Calculated properties

tetragonal Os2GdGeSi in I4mm, 189Os Mössbauer spectrum by r²SCAN => Os Mössbauer isomer shift with respect to the ¹⁸⁹Ir source 0.43 mm/s